| compound | space group | experiment | functional | result |
|---|---|---|---|---|
| C₈H₇BF₃K | Pca2₁, No. 29 | - | r²SCAN+rVV10 | E_hull 142 meV atom⁻¹; energy of cohesion 5.13 eV per atom; ρ 1.54 g/cm3 |
| silver copper mercury fluoride AgCuHg₂F₈ | P1̄, No. 2 | - | r²SCAN | E_hull 35 meV atom⁻¹; energy of cohesion 2.80 eV per atom; ρ 7.27 g/cm3; ΔH_f (incl. SOC) -1.559 eV per atom |
| ordered Mg₀.₂Zn₀.₈O | P3m1, No. 156 | - | r²SCAN | E_hull 22 meV atom⁻¹; energy of cohesion 4.06 eV per atom; ρ 5.14 g/cm3 |
| Sr2La2MgMnO8 | Pmm2 | - | r²SCAN+U | E_hull 0.0 meV atom⁻¹; ρ 5.91 g/cm3 |
| AgCoIO₆ | C2, No. 5 | - | r²SCAN | E_hull 9 meV atom⁻¹; energy of cohesion 3.42 eV per atom; ρ 6.14 g/cm3; ΔH_f (incl. SOC) -0.537 eV per atom |
| Rb₂H₇P₃O₉ | P1̄, No. 2 | - | r²SCAN | E_hull 19 meV atom⁻¹; energy of cohesion 4.19 eV per atom; ρ 2.40 g/cm3 |
| Li4Pd3PtO8 | C2/m | - | r²SCAN | E_hull 76 meV atom⁻¹; energy of cohesion 4.12 eV per atom; ρ 6.78 g/cm3; ΔH_f (incl. SOC) -1.191 eV per atom |
| rubidium potassium sodium bromide RbK₂NaBr₄ | Cmcm, No. 63 | - | r²SCAN+rVV10 | E_hull 56 meV atom⁻¹; energy of cohesion 3.10 eV per atom; ρ 2.95 g/cm3 |
| Tl₂Cd₂TeO₆ | C2/m, No. 12 | - | r²SCAN | E_hull 38 meV atom⁻¹; energy of cohesion 3.45 eV per atom; ρ 7.80 g/cm3; ΔH_f (incl. SOC) -1.084 eV per atom |
| Sr2LaPuO6 | P21/c | - | r²SCAN | E_hull 5 meV atom⁻¹; energy of cohesion 6.08 eV per atom; ρ 6.72 g/cm3; ΔH_f (incl. SOC) -3.337 eV per atom |
| C₂H₈N₄O₃ | P2₁/c, No. 14 | - | r²SCAN+rVV10 | E_hull 78 meV atom⁻¹; energy of cohesion 4.24 eV per atom; ρ 1.62 g/cm3 |
| SrPbGeO₅ | C2/c, No. 15 | - | r²SCAN | E_hull 0.0 meV atom⁻¹; energy of cohesion 4.79 eV per atom; ρ 6.46 g/cm3; ΔH_f (incl. SOC) -1.920 eV per atom |
| Rb₄AuHCl₂ | P2/m, No. 10 | - | r²SCAN+rVV10 | E_hull 57 meV atom⁻¹; energy of cohesion 2.73 eV per atom; ρ 3.62 g/cm3; ΔH_f (incl. SOC) -1.202 eV per atom |
| sodium vanadium oxide NaV₂O₅ | Pmn2₁, No. 31 | density 3.47 g/cm³ (α', X-ray density from lattice constants) | r²SCAN+U | E_hull 0.0 meV atom⁻¹; ρ 3.48 g/cm3 |
| Cs₂PtH₄F₁₀ | P2₁/c, No. 14 | - | r²SCAN | E_hull 0.0 meV atom⁻¹; energy of cohesion 3.55 eV per atom; ρ 4.26 g/cm3; ΔH_f (incl. SOC) -2.073 eV per atom |
| ZrSe₂S | P2₁/m, No. 11 | - | r²SCAN+rVV10 | E_hull 40 meV atom⁻¹; energy of cohesion 4.91 eV per atom; ρ 5.08 g/cm3 |